Simulation summary

When Ti2Si3 (titanium silicide) (P63/mmc) is calculated with PET-OMat-S (machine-learned potential), the cell volume V is 165.1 Å³ and the number of atoms in the cell is 10. We ran MS2 on Ti4CoNi3Si4 (Pm) and found that its cell volume (12 atoms) is 153.8 Å³ and its volume per atom is 12.82 Å³. We ran r2SCAN+rVV10 on AgCuSiTe4Zn (I-4) and found that its volume of the conventional unit cell (Z = 2) is 443.8 Å³. When VCo3 (P63/mmc) is calculated with rev-vdW-DF2, the unit cell volume (24 atoms) is 254.9 Å³ and the volume per atom is 10.62 Å³.